Calculated properties

Compound	Symmetry	Method	Result
monoclinic HgSnSbP	Cc, No. 9	r²SCAN+rVV10	volume of the conventional unit cell (16 atoms) 469.1 Å³
half-Heusler TiFeTe	-	r²SCAN	unit-cell volume 199.5 Å³; number of atoms in the cell 12; volume per atom 16.63 Å³